Calculated properties

Q: What does r²SCAN give for Ag5SnSe6 (space group C2/m, monoclinic)?
A: The EF-referenced center of mass of the occupied Se 4p partial DOS is -3.01 eV.